TlIn3P2Bi2 in C2 was studied in MACE-MPA-0 (machine-learned potential), where its cell volume V (16 atoms) equals 524.9 Å³.